{"compound": "Y5TeS5", "space_group": "C2/m", "method": "derived from the Boltzmann equation for a metal (on r2SCAN's electron-phonon coupling, with PBEsol's spin-orbit correction)", "product of density and phonon-limited resistivity at 300 K [μΩ cm g/cm³]": 173.8}